crystal	space group	system	functional	remark	result
TlSb(AsO4)2	P-3	-	r²SCAN	-	E above hull 0.0 meV/atom; E_coh 4.09 eV/atom; ρ 5.32 g cm⁻³; formation energy E_f calculated with spin–orbit coupling (SOC) -1.312 eV/atom
Ca4Mg3	R-3	-	BEEF-vdW	-	DOS within ~0.4 eV of E_F 0.904 states/eV per atom
Ni9Se8	Fm-3m	-	r²SCAN	-	Ni 3d orbital occupancy per atom 8.8; normalized first moment of the occupied Ni 3d projected density of states about E_F -2.28 eV; Se 4p orbital occupancy per atom 4.5; normalized first moment of the occupied Se 4p projected density of states about E_F -4.69 eV
CsTlFe2O4	P1	-	r²SCAN+rVV10, by a search for non-collinear orders	-	net magnetic moment (non-collinear calculation) 0.00 μB per formula unit
AlCrSbO6	P42nm	-	r²SCAN+U	-	calculated electronic band gap 0.74 eV
P63/mmc Ti(0001) on Fd-3m C(100), fit 4	-	-	r²SCAN+rVV10 with HSE06 band edges	this method failed a lab check: a barrier's change between two metals on one substrate	Schottky barrier to the conduction band 3.68 eV; Schottky barrier to the valence band 1.62 eV
Sr3Al2As4	C2/c	(100) biaxial strain, ε = +1.5%	r²SCAN	without LO-TO splitting	highest phonon wavenumber at q = 0 (without LO–TO splitting) 340 cm⁻¹
Pb2CuO2IBr	Cm	-	r²SCAN+rVV10	-	electron effective mass along b 0.75 m_0; effective electron mass at 2° to the c direction 0.92 m_0; effective mass of electrons at an angle of 2° to the normal of the (100) plane 1.5 m_0
RuCuAl3	I4mm	-	PBEsol+DMFT	-	largest long-lived d-shell local moment in the paramagnetic state 0.055 Bohr magnetons; instantaneous d-shell moment (maximum over sites) 1.366 Bohr magnetons; quasiparticle mass enhancement 1.040
SrAg2InGe	Imm2	-	r²SCAN	-	Ge 4s orbital occupancy per atom 1.5; normalized first moment of the occupied Ge 4s projected density of states about E_F -8.46 eV; Ge 4p orbital occupancy per atom 3.5; normalized first moment of the occupied Ge 4p projected density of states about E_F -2.49 eV
Ba2InAlO5	P63/mmc	electrons	r²SCAN + spin-orbit coupling	-	(S²σ/τ)_max at T = 300 K 2.9 ×10¹⁰ W/(m K² s); (S²σ/τ)_max at T = 600 K 7.4 ×10¹⁰ W/(m K² s); (S²σ/τ)_max at T = 900 K 11 ×10¹⁰ W/(m K² s)
(110)-oriented RhCuAl2 surface	Fm-3m	-	the study of adsorption in BEEF-vdW (on RPBE's structures)	-	BEEF-vdW ensemble standard deviation of the CO adsorption energy 0.12 eV
HfIrZnAl	F-43m	-	r²SCAN + spin-orbit coupling	-	VB spin splitting 11 meV; coefficient α of the SOC-induced valence-band spin splitting 0.22 eV Å; spin splitting Δ_CB 6 meV; spin-splitting parameter α of the conduction band 0.15 eV Å
Pd2Pt5P2	P-1	-	r²SCAN	-	N(E_F) 0.48 per eV per atom
Mg14ZnAl	P4/mmm	-	r²SCAN	-	shortest Mg–Zn distance 3.03 angstrom; nearest-neighbour Mg–Mg distance 3.04 angstrom; shortest Mg–Al distance 3.05 angstrom
ordered Mg0.5Hg0.5Se	R3m	temperature: 300 K	r²SCAN+rVV10	-	lattice thermal conductivity (κ_l) along [100] 1.9 W/m-K; κ_lat (b axis) 1.9 W/m-K; c-axis phonon thermal conductivity k_ph 0.88 W/m-K
NbCuIn	I4mm	-	r²SCAN	-	N(E_F) 0.35 per eV per atom
ordered In0.75Al0.25As	P-43m	H(i), under the most favorable growth conditions for the defect	r²SCAN+rVV10 with HSE06 band edges	-	formation energy at the VBM for charge state +1 1.17 eV; formation energy at the VBM for charge state -1 2.78 eV
La2Pd5Ge2	P4/mmm	-	r²SCAN	-	ħω_p 3.86 eV; Fermi velocity v_F (rms) 4.94 ×10⁵ m/s; ρλ 17.6 ×10⁻¹⁶ Ω m²; smallest intraband plasma frequency 3.57 eV; maximum plasma frequency 4.00 eV; best-axis ρλ 16.8 ×10⁻¹⁶ Ω m²
Sr5SbP2	I4/mcm	Mössbauer signal from 121Sb nuclei	r²SCAN+rVV10	-	Sb IS vs. InSb 1.40 mm/s; Sb quadrupole coupling constant 1.12 mm/s; V_zz(Sb) -2.56 ×10²¹ V/m²; EFG asymmetry (Sb) 0.00
Nb13Pd3	Amm2	-	r²SCAN	-	formation enthalpy -0.11 eV/atom
Y3RhZn2	Cmmm	-	r²SCAN	-	interband ε_2 at 3 eV 10; interband ε_2 at 5 eV 8.9
Ga3Ge2	C2/c	-	r²SCAN	-	ρ 5.55 g cm⁻³; energy above the convex hull of competing phases 43 meV/atom; E_coh 3.21 eV/atom; D(E_F) 0.14 per eV per atom
(11-20)-oriented Ge3(PO4)F3 surface	R3	GeF-terminated, with O beneath and, on the other side, F-terminated, with Ge beneath	r²SCAN	-	average surface energy 0.087 J/m²; E − E_VBM of occupied surface states 0.44 eV; mean direction-averaged surface stress (tensile positive) -0.2 N/m
ordered Hf0.5Zr0.5GeSb	P4mm	-	r²SCAN	-	unscreened free-carrier plasma energy ħω_p 4.52 eV; smallest eigenvalue of the unscreened plasma frequency tensor 2.50 eV; energy of the lowest-lying plasmon 17.53 eV; opaque-surface solar absorptance α_sol 49 %; daylight transmission at 10 nm thickness 21 %; bandwidth of hyperbolic dispersion 0.00 eV
Li6NBr3	Ibca	v(Li), Wyckoff site 16f, x = 0.11, y = 0.11, z = 0.46, optimal growth conditions for forming this defect	r²SCAN with HSE06 band edges	-	formation energy at the VBM for charge state 0 1.78 eV; formation energy at the VBM for charge state -1 3.49 eV
(11-21)-oriented LaPtIn surface	P-62m	terminated by half a plane of PtIn, with 2 Pt beneath and, on the other side, terminated by half a plane of PtIn, with La beneath	r²SCAN	-	average surface energy 1.06 J/m²; mean direction-averaged surface stress (tensile positive) 1.0 N/m
Cs2PtC2	P-3m1	v(Cs), under the most favorable growth conditions for the defect	r²SCAN with HSE06 band edges	-	formation energy for E_F in the middle of the band gap 1.17 eV
VOF3	P21/c	-	r²SCAN + spin-orbit coupling	-	VB spin splitting 0.00 meV; coefficient α of the SOC-induced valence-band spin splitting 0.00 eV Å; spin splitting Δ_CB 0.00 meV; spin-splitting parameter α of the conduction band 0.00 eV Å
GaAl2BN4	R3m	-	PET-OMat-S (machine-learned potential)	-	lowest optical phonon frequency at Γ (imaginary shown as negative) 123.2 cm⁻¹
Hf3SnO8	P-43m	-	PBEsol	-	lowest optical phonon frequency at Γ (imaginary shown as negative) 115.2 cm⁻¹; average κ_L at 300 K 4.101 W/m-K; directionally averaged lattice thermal conductivity at 300 K without isotope scattering 4.109 W/m-K
La4AsN2Te2	C2/m	-	r²SCAN+rVV10	-	modulus of rigidity 27.9 GPa; modulus of elasticity in tension 71.2 GPa; Poisson's ratio 0.28; ρ 6.17 g cm⁻³; bulk modulus 53.2 GPa; universal anisotropy 0.20